First-principles data

According to PBEsol+DMFT, CaZrTiPt2 (I-4m2) has a coefficient of the T-linear term in the electronic heat capacity of 7.990 mJ/(mol K²).
At the PBEsol+DMFT level, SrRu2O6 (P-31m, no. 162) (biaxial ε_∥ = +1.6%, (10-10) plane) shows a coefficient of the T-linear term in the electronic heat capacity of 10.143 mJ/(mol K²).
According to PBEsol+DMFT, a 2D sheet of ZrVS2Se2 (P2/m, no. 10) (1 monolayer) has a coefficient of the T-linear term in the electronic heat capacity of 29.118 mJ/(mol K²).
According to PBEsol+DMFT, alpha-TiAu (uniaxial [001] strain of +0.8%) has a coefficient of the T-linear term in the electronic heat capacity of 2.922 mJ/(mol K²).
According to PBEsol+DMFT, Ta2WV (P4/mmm, no. 123) has a coefficient of the T-linear term in the electronic heat capacity of 13.968 mJ/(mol K²).
According to PBEsol+DMFT, V6MoW3 (Amm2) (on the lattice of Nb6MoW3) has a coefficient of the T-linear term in the electronic heat capacity of 43.73 mJ/(mol K²).
At the PBEsol+DMFT level, TaRh (Pmma, no. 51) shows a coefficient of the T-linear term in the electronic heat capacity of 4.206 mJ/(mol K²).
At the PBEsol+DMFT level, ordered Zr0.5Ti0.5Se2 (P2/m, no. 10) shows a coefficient of the T-linear term in the electronic heat capacity of 0.363 mJ/(mol K²).
At the PBEsol+DMFT level, PdCu4In (F-43m) shows a coefficient of the T-linear term in the electronic heat capacity of 4.560 mJ/(mol K²).
According to PBEsol+DMFT, RuPt2 (I4/mmm, no. 139) has a coefficient of the T-linear term in the electronic heat capacity of 11.316 mJ/(mol K²).
According to PBEsol+DMFT, Fe2Zr3Si4 (C2/m, no. 12) has a coefficient of the T-linear term in the electronic heat capacity of 12.654 mJ/(mol K²).
At the PBEsol+DMFT level, NiSnSb (R-3m, no. 166) shows a coefficient of the T-linear term in the electronic heat capacity of 3.978 mJ/(mol K²).
According to PBEsol+DMFT, W4Mn3Cr5Ge2Si2 (Fmm2, no. 42) has a coefficient of the T-linear term in the electronic heat capacity of 110.32 mJ/(mol K²).
At the PBEsol+DMFT level, Hf4VS8Te2 (P3m1, no. 156) shows a coefficient of the T-linear term in the electronic heat capacity of 56.69 mJ/(mol K²).
At the PBEsol+DMFT level, PtNi3S6 (R-3) (R-3 order with 12% unlike pairs) shows a coefficient of the T-linear term in the electronic heat capacity of 16.31 mJ/(mol K²).
At the PBEsol+DMFT level, Co2PdGeSi2 (P4/mmm, no. 123) (at 3 GPa) shows a coefficient of the T-linear term in the electronic heat capacity of 28.404 mJ/(mol K²).